NiPuF6 (R-3, No. 148)
functional: r2SCAN+U
Ni 3d orbital occupancy per atom: 8.1
centre of gravity of the occupied Ni 3d states with respect to the top of the valence band: -1.69 eV
Pu 6d orbital occupancy per atom: 1.1
centre of gravity of the occupied Pu 6d states with respect to the top of the valence band: -3.77 eV
Pu 5f orbital occupancy per atom: 4.6
centre of gravity of the occupied Pu 5f states with respect to the top of the valence band: -1.13 eV

Sm3Ir3Zn (Cmcm)
functional: r2SCAN
remark: 4f moments left out
magnetic moment: 0.00 μ_B/atom

AuGaCl5 (C2/c, No. 15)
functional: r2SCAN+rVV10
colour parameter L*: 39
a* value: 13
CIE 1976 b* coordinate: 7
C*ab: 15

YCuS2 (Pnma, No. 62), F_S defect, Wyckoff site 4c, atomic coordinates 0.3, 0.25, 0.26
functional: r2SCAN with HSE06 band edges
remark: further charges may be stable
(+/-) level relative to the valence band maximum: 2.35 eV
(+/-) level's depth below the conduction band minimum: 0.32 eV

ZrSeS2 (P2_1/m, No. 11)
functional: DD-r2SCANH with spin-orbit coupling
calculated electronic band gap: 1.80 eV

Sc3Ir7P4 (C2/m, No. 12), 193Ir Mössbauer spectrum
functional: r2SCAN
average isomer shift relative to Ir metal: -0.27 mm/s

KBaP (F-43m, No. 216), +2.4% biaxial strain parallel to (110)
functional: HSE06
calculated direct band gap: 1.945 eV
hole conductivity effective mass (directional harmonic mean): 1.271 m_0
strain energy: 5.596 meV per atom
direction-averaged in-plane stress σip (positive for tension): 1.026 GPa

SrNb2O6(010) (P2_1/c)/InAs(110) (F-43m)
functional: r2SCAN+rVV10 with HSE06 band edges
valence band offset Ev(SrNb2O6) − Ev(InAs): -3.16 eV
conduction band offset Ec(SrNb2O6) − Ec(InAs): 1.06 eV